We ran r2SCAN+rVV10 on C₁₈H₁₆S₂ (No. 2) and found that its average Bader volume of C is 9.8 Å^3, its average Bader volume of H is 6.6 Å^3 and its average Bader volume of S is 23.1 Å^3. When hcp Tb (P63/mmc) is calculated with r²SCAN, the average Bader volume of Tb is 32.7 Å^3. We ran r²SCAN on Ta₃W₄Mo₂ (No. 164) and found that its average Bader volume of Ta is 14.9 Å^3, its average Bader volume of W is 17.9 Å^3 and its average Bader volume of Mo is 15.7 Å^3. We ran r2SCAN+rVV10 on CdAt₂ (No. 164) and found that its average Bader volume of Cd is 19.9 Å^3 and its average Bader volume of At is 47.9 Å^3. We ran r2SCAN+rVV10 on InBi2 (I4/mmm) and found that its average Bader volume of In is 24.2 Å^3 and its average Bader volume of Bi is 33.4 Å^3. When LaMgSn (No. 129) is calculated with r²SCAN, the average Bader volume of La is 28.4 Å^3, the average Bader volume of Mg is 8.1 Å^3 and the average Bader volume of Sn is 49.0 Å^3. When Ti₆MnCu (No. 139) is calculated with r²SCAN, the average Bader volume of Ti is 14.5 Å^3, the average Bader volume of Mn is 18.7 Å^3 and the average Bader volume of Cu is 17.4 Å^3. When La2C3 (I-43d) is calculated with r²SCAN, the average Bader volume of La is 21.9 Å^3 and the average Bader volume of C is 14.1 Å^3. When Rb₂Ti₂Se₅ (No. 15) is calculated with r2SCAN+rVV10, the average Bader volume of Rb is 27.0 Å^3, the average Bader volume of Ti is 10.7 Å^3 and the average Bader volume of Se is 36.0 Å^3. We ran r²SCAN on Co₆Ge₂C (No. 123) and found that its average Bader volume of Co is 10.4 Å^3, its average Bader volume of Ge is 13.9 Å^3 and its average Bader volume of C is 7.3 Å^3. We ran r²SCAN on Sc₄Ru₃Al (No. 166) and found that its average Bader volume of Sc is 10.4 Å^3, its average Bader volume of Ru is 24.6 Å^3 and its average Bader volume of Al is 19.7 Å^3. When Y2MgMnC (P4/mmm) is calculated with r²SCAN, the average Bader volume of Y is 18.2 Å^3, the average Bader volume of Mg is 25.5 Å^3, the average Bader volume of Mn is 22.9 Å^3 and the average Bader volume of C is 16.7 Å^3. When Ba3PbCl8 (I4/mmm) is calculated with r2SCAN+rVV10, the average Bader volume of Ba is 26.3 Å^3, the average Bader volume of Pb is 24.1 Å^3 and the average Bader volume of Cl is 32.1 Å^3. We ran r2SCAN+rVV10 on TaWSe₄ (No. 6) and found that its average Bader volume of Ta is 13.4 Å^3, its average Bader volume of W is 14.9 Å^3 and its average Bader volume of Se is 24.9 Å^3. When RbSb₂Te₄ (No. 2) is calculated with r2SCAN+rVV10, the average Bader volume of Rb is 29.7 Å^3, the average Bader volume of Sb is 27.8 Å^3 and the average Bader volume of Te is 41.4 Å^3. We ran r²SCAN on Hf₂ZnGe (No. 11) and found that its average Bader volume of Hf is 15.8 Å^3, its average Bader volume of Zn is 18.7 Å^3 and its average Bader volume of Ge is 22.2 Å^3.